Simulation summary

Calculations on ordered Cs0.75K0.25Pb (space group Cmcm) with r²SCAN yield an energy above hull of 23 meV/atom, a cohesive energy of 2.14 eV/atom, a density of 5.35 g/cm³ and a formation energy with spin-orbit coupling of -0.399 eV/atom.

Calculations on C12H10O4PbS2 (space group C2/c) with r²SCAN+rVV10 yield an energy above hull of 269 meV/atom, a cohesive energy of 4.95 eV/atom, a density of 2.54 g/cm³ and a formation energy with spin-orbit coupling of -0.232 eV/atom.

With r²SCAN+U, we obtain for CeO12Pu3Tl4 (space group C2/m) an energy above hull of 173 meV/atom and a density of 9.72 g/cm³.

With r²SCAN+rVV10, we obtain for AuBr3 (space group P21/c) an energy above hull of 0.0 meV/atom, a cohesive energy of 2.24 eV/atom, a density of 6.11 g/cm³ and a formation energy with spin-orbit coupling of -0.174 eV/atom.